Within r²SCAN0, BaCoF4 (Cmc21) is found to have a computed band gap Eg of 6.77 eV.
Within HSE06, AgPt2Mg4(10-11) surface (R-3m) (11.5 Å film) is found to have a computed band gap Eg of 0.00 eV.
Within GW (G0W0@r²SCAN), beryllium aluminium oxide (Pnma) is found to have a computed band gap Eg of 9.98 eV. Experiment gives it a band gap of 9.0 eV (chrysoberyl, single crystal).
Rb2CoF6 (Fm-3m) was studied in HSE06, where its computed band gap Eg equals 3.97 eV.
IrAsBr2 (P3m1) was studied in HSE06, where its computed band gap Eg equals 2.26 eV.
CrSiO2 (P2/c) was studied in r²SCAN+U, where its computed band gap Eg equals 0.00 eV.
AlNbO4 (Cmmm) (+2% biaxial strain in the (100) plane, other dimensions held) was studied in PBEsol, where its computed band gap Eg equals 1.55 eV.
ZrUAcO6 (P-31c) was studied in HSE06, where its computed band gap Eg equals 3.81 eV.
dicalcium diarsenate (Imma) was studied in HSE06, where its computed band gap Eg equals 3.05 eV.
In2Ga5As4Sb3 (R3m) was studied in SOGGA11, where its computed band gap Eg equals 0.00 eV.
Within HSE12s, Al2Mo (Cmmm) is found to have a computed band gap Eg of 0.00 eV. Measurements on Al2Mo (phase not stated) find a band gap of 0 eV (metallic, no gap).
C7H7BrOS (P2_12_12_1) was studied in r²SCAN+rVV10, where its computed band gap Eg equals 3.66 eV.
Within HSE06, In3Hg2Ag3Te8 (P-4) is found to have a computed band gap Eg of 0.67 eV.
TiZnCuO4 (P4_122) was studied in HSE06, where its computed band gap Eg equals 3.63 eV.
Within HSE06, gamma-lead(II) orthovanadate is found to have a computed band gap Eg of 4.31 eV.
SnPtPdNi (P4/nmm) was studied in HSE06, where its computed band gap Eg equals 0.00 eV.